Computed values

We ran r²SCAN on monoclinic O11Tb2Te4 (No. 15) (at 600 K) and found that its median speed (heat carriers along the worst direction) is 1.5 km/s and its median lifetime (heat carriers along the worst direction) is 5.9 ps.